First-principles data

crystal, space group, theory, result
ordered MgGe0.5Si0.5As2, No. 121, DFT (r2SCAN), formation energy -0.32 eV/atom
SrMg8Pd4, No. 139, DFT (r2SCAN), quadrupole coupling size (Pd) 158 MHz; highest NQR line (Pd) 47.3 MHz